First-principles data

According to r²SCAN, RhIrCuSn [F-43m] has a conventional cell volume (16 atoms) of 235.5 Å³.

At the r²SCAN level, orthorhombic La2Cr2B3 [Pmma] shows a conventional cell volume (Z = 2) of 266.6 Å³.

According to r2SCAN+rVV10, GaGe2Sb [Pmma] has a conventional cell volume of 205.6 Å³ and a number of formula units Z of 2.

At the HSE level, KAlSe2 [I4/mcm] shows a conventional cell volume (Z = 4) of 425.1 Å³ and a volume per atom of 26.57 Å³.

According to GGA-PBEsol, CdSnO3 [R32] has a conventional cell volume (hexagonal axes, 30 atoms) of 386.3 Å³.

According to HSE, B2 SrS has a conventional cell volume (2 atoms) of 48.42 Å³.

According to GGA-PBEsol, cubic Zn3CdTe4 [P-43m] has a conventional cell volume of 235.2 Å³, a number of formula units Z of 1 and a volume per atom of 29.40 Å³.

At the r²SCAN level, hexagonal Eu2Ni2Br [P-6m2] shows a conventional cell volume (Z = 1) of 118.2 Å³ and a volume per atom of 23.64 Å³.

According to PET-MAD-S 1.6 (machine-learned potential), Ba2Ca2Ag4AsP3 [Cm] has a conventional cell volume of 569.8 Å³ and a number of atoms in the cell of 24.

According to GGA-PBEsol, K2TcF6 [P-3m1] has a conventional cell volume (Z = 1) of 131.9 Å³.

According to LDA, NiCuAl3 [P3m1] has a conventional cell volume of 68.03 Å³ and a number of atoms in the cell of 5.

According to PET-OMat-S (machine-learned potential), Nb2Ni3Ag [R-3m] has a conventional cell volume (hexagonal axes, Z = 3) of 256.4 Å³ and a volume per atom of 14.25 Å³.

According to r2SCAN+rVV10, rhombohedral CdInSbTe [R3m] has a conventional cell volume (hexagonal axes, Z = 3) of 416.2 Å³.

At the GGA-PBEsol level, orthorhombic LaCoSi2 [Cmcm] shows a conventional cell volume (Z = 4) of 278.8 Å³.

According to GGA-PBE, cubic Cs2PbF6 [Fm-3m] has a conventional cell volume of 854.3 Å³ and a number of formula units Z of 4.

At the r2SCAN+rVV10 level, zinc-blende ZnS [F-43m] shows a conventional cell volume of 155.0 Å³, a number of formula units Z of 4 and a volume per atom of 19.37 Å³.